We ran r2SCAN on LaAl2Ge2 (space group P-3m1) and found that its resistivity at 300 K (a) is 18 μΩ cm and its resistivity at 300 K (c) is 110 μΩ cm. We ran r2SCAN on Al₅MgY₆ (space group Cmmm) and found that its resistivity at 300 K (a) is 33 μΩ cm, its resistivity at 300 K (b) is 26 μΩ cm and its resistivity at 300 K (c) is 24 μΩ cm. When La5P4S (space group Immm) is calculated with r2SCAN, the resistivity at 300 K (a) is 26 μΩ cm, the resistivity at 300 K (b) is 24 μΩ cm and the resistivity at 300 K (c) is 30 μΩ cm. We ran r2SCAN on PdPt₂Zn₃ (space group P4/mmm) and found that its resistivity at 300 K (a) is 4.1 μΩ cm and its resistivity at 300 K (c) is 2.7 μΩ cm. We ran r2SCAN on Ni2Ge (space group Pnma) and found that its resistivity at 300 K (a) is 22 μΩ cm, its resistivity at 300 K (b) is 21 μΩ cm and its resistivity at 300 K (c) is 25 μΩ cm. We ran r2SCAN on Cu₄NbTi (space group Immm) and found that its resistivity at 300 K (a) is 29 μΩ cm, its resistivity at 300 K (b) is 13 μΩ cm and its resistivity at 300 K (c) is 31 μΩ cm.